When rhombohedral Sb2TeSe2 [R3m] is calculated with r²SCAN with spin-orbit coupling, the overall single-axis fraction of the CBM spin texture (r2SCAN) is 50 % and the r2SCAN VBM valley splitting is 0.000 meV.